formula, space group, case, functional, remark, result
tetragonal NaBH₄, "P4₂/nmc, no. 137", Ca substituting for Na, r²SCAN with HSE06 band edges, -, unpaired electrons (charge +1) 0.00; unpaired electrons (charge 0) 1; unpaired electrons (charge -1) 0.00
Y3CuO6, P-1, interstitial Y, r²SCAN with HSE06 band edges, further charges may be stable, unpaired electrons (charge +3) 0.00; unpaired electrons (charge +2) 1; unpaired electrons (charge +1) 0.00